Simulation summary

formula & space group & functional & result \\
\hline
Ag$_3$SrAs$_2$ & C2/m, No. 12 & r²SCAN & ΔE$_{hull}$ 29 meV/atom; E$_{coh}$ 3.14 eV per atom; DOS at the Fermi level 0.22 per eV per atom; bare Sommerfeld coefficient 3.18 mJ/(mol K²); ρ 7.22 g/cm³ \\
EuPb$_3$Cl$_8$ & R$\bar{3}$m, No. 166 & r2SCAN+rVV10 & ΔE$_{hull}$ 103 meV/atom; E$_{coh}$ 3.56 eV per atom; DOS at the Fermi level 0.26 per eV per atom; bare Sommerfeld coefficient 7.3 mJ/(mol K²); ρ 4.88 g/cm³; ΔE$_f$ with SOC -1.635 eV per atom \\
La2Pt3GeSi4 & P-4m2 & r²SCAN & ΔE$_{hull}$ 20 meV/atom; E$_{coh}$ 5.78 eV per atom; DOS at the Fermi level 0.30 per eV per atom; bare Sommerfeld coefficient 7.2 mJ/(mol K²); ρ 9.41 g/cm³; ΔE$_f$ with SOC -1.023 eV per atom \\
GaPd$_2$Mg$_3$Y$_3$ & P$\bar{6}$2m, No. 189 & r²SCAN & ΔE$_{hull}$ 60 meV/atom; E$_{coh}$ 3.77 eV per atom; DOS at the Fermi level 0.77 per eV per atom; bare Sommerfeld coefficient 16.29 mJ/(mol K²); ρ 5.22 g/cm³ \\
GaPt$_2$Sc$_4$ & R$\bar{3}$m, No. 166 & r²SCAN & ΔE$_{hull}$ 53 meV/atom; E$_{coh}$ 5.32 eV per atom; DOS at the Fermi level 0.62 per eV per atom; bare Sommerfeld coefficient 10.15 mJ/(mol K²); ρ 7.67 g/cm³; ΔE$_f$ with SOC -0.987 eV per atom \\
Ga$_2$Zn$_2$Mg & I4/mmm, No. 139 & r²SCAN & ΔE$_{hull}$ 46 meV/atom; E$_{coh}$ 2.12 eV per atom; DOS at the Fermi level 0.23 per eV per atom; bare Sommerfeld coefficient 2.75 mJ/(mol K²); ρ 5.60 g/cm³ \\
Eu3Ni6Si2 & Im-3m & r²SCAN & ΔE$_{hull}$ 57 meV/atom; E$_{coh}$ 4.37 eV per atom; DOS at the Fermi level 0.63 per eV per atom; bare Sommerfeld coefficient 16.2 mJ/(mol K²); ρ 8.30 g/cm³ \\
GaPtScGe & C2/m, No. 12 & r²SCAN & ΔE$_{hull}$ 68 meV/atom; E$_{coh}$ 4.95 eV per atom; DOS at the Fermi level 0.40 per eV per atom; bare Sommerfeld coefficient 3.80 mJ/(mol K²); ρ 9.37 g/cm³; ΔE$_f$ with SOC -0.831 eV per atom \\